Simulation summary

* LiSnNO (Pca21): GGA-PBEsol unit-cell volume 207.1 Å³, number of atoms in the cell 16, volume per atom 12.94 Å³
* Be3Hg5S6Se2 (P3m1): PET-OMat-S (machine-learned potential) unit-cell volume (Z = 1) 363.5 Å³
* NiGaS2 (R3m, rhombohedral): r²SCAN unit-cell volume (hexagonal axes) 211.3 Å³, number of atoms in the cell 12
* W3Co3Al2 (R32, rhombohedral): GGA-PBEsol unit-cell volume (hexagonal axes, Z = 3) 318.0 Å³
* Sn2Se3S (Cm, monoclinic): PBE+D3(BJ) unit-cell volume 298.1 Å³, number of formula units Z 2
* Y2MoO5 (C2/m): r²SCAN unit-cell volume (64 atoms) 847.4 Å³
* Co4GaAl3 (Pmmm, orthorhombic): PET-OMat-S (machine-learned potential) unit-cell volume 93.42 Å³, number of atoms in the cell 8
* MoPt3 (P63/mmc, hexagonal): GGA-PBEsol unit-cell volume 120.0 Å³, number of atoms in the cell 8
* FeCoNi3 (Cm): HSE (remark: doubtful: the cell isn't fully relaxed) unit-cell volume (10 atoms) 120.2 Å³
* wurtzite zinc selenide (P63mc, hexagonal): r²SCAN unit-cell volume (Z = 2) 91.02 Å³
* Sr16Co7PdMo8O48 (P-1): r2SCAN+U unit-cell volume 998.4 Å³, number of atoms in the cell 80, volume per atom 12.48 Å³
* Mg2PtPd3 (Cmmm, orthorhombic): GGA-PBEsol unit-cell volume (12 atoms) 182.1 Å³, volume per atom 15.18 Å³
* PbCaFeNbO6 (F-43m, cubic): MACE-MPA-0 (machine-learned potential) unit-cell volume 516.1 Å³, number of formula units Z 4
* LiCAF (P-31c, trigonal): PBE0 unit-cell volume (18 atoms) 211.1 Å³
* NiCuTe (F-43m, cubic): vdW-DF3-opt1 unit-cell volume 198.4 Å³, number of formula units Z 4
* Cd2STe (R3m, rhombohedral): PET-OMat-S (machine-learned potential) unit-cell volume (hexagonal axes, 12 atoms) 372.5 Å³, volume per atom 31.04 Å³
* Li2BaGeO4 (I-42m, tetragonal): r²SCAN unit-cell volume 207.9 Å³, number of atoms in the cell 16, volume per atom 12.99 Å³
* W3Mn3Pt2 (P-6m2, hexagonal): PET-OMat-S (machine-learned potential) unit-cell volume (Z = 1) 111.9 Å³
* D023 hafnium trialuminide (I4/mmm, tetragonal): MACE-MPA-0 (a learned potential that was trained on PBE), at its own relaxed structure and not DFT's unit-cell volume 270.7 Å³, number of formula units Z 4, volume per atom 16.92 Å³
* NaSbTe2 (P3m1, trigonal): BLYP unit-cell volume (Z = 1) 175.5 Å³
* NiRhB (Fdd2): r²SCAN unit-cell volume (48 atoms) 517.9 Å³
* Pd5ZnP (P4/mmm, tetragonal): r²SCAN unit-cell volume (Z = 1) 103.0 Å³, volume per atom 14.72 Å³
* thortveitite-type cadmium pyrovanadate: SevenNet-0 (machine-learned potential) unit-cell volume 327.4 Å³, number of atoms in the cell 22
* Ba3SrZr2S4Te4 (Amm2, orthorhombic): HSE unit-cell volume (28 atoms) 870.7 Å³